HSE gives trigonal MgCd2HgTe4 (space group P3m1) (30% unlike-species pairs, P3m1 ordering) an energy measured from that of the P3m1 ordering with an unlike-pair fraction of 20% of -0.484 meV/atom.